DFT results

According to r²SCAN+U, Fr2Cu3FeF12 (#12) has a shortest Fe–F bond length of 1.89 angstrom, a shortest Cu–F bond length of 1.90 angstrom and a shortest Fr–F bond length of 3.05 angstrom.
According to r2SCAN, La8Ir4In (C2/m) has a shortest La–Ir bond length of 2.81 angstrom and a shortest La–In bond length of 3.51 angstrom.